MnPt₃ in #139 by r2SCAN+SOC => magnetocrystalline anisotropy energy per unit volume 6.51 MJ/m³, magnetocrystalline anisotropy energy 2.4 meV per magnetic atom
C₆H₈MnO₄ in #15 by r2SCAN+SOC => magnetocrystalline anisotropy energy per unit volume 0.068 MJ/m³, magnetocrystalline anisotropy energy 0.076 meV per magnetic atom